DFT results

At the r²SCAN level, Na3Ga(PO4)2 [No. 2] shows a first-neighbor distance r(P–O) of 1.51 angstrom, a first-neighbor distance r(Ga–O) of 1.88 angstrom and a first-neighbor distance r(Na–O) of 2.24 angstrom.
According to r2SCAN+U+rVV10, Cu2AlCl6 [P-1] has a first-neighbor distance r(Al–Cl) of 2.15 angstrom and a first-neighbor distance r(Cu–Cl) of 2.17 angstrom.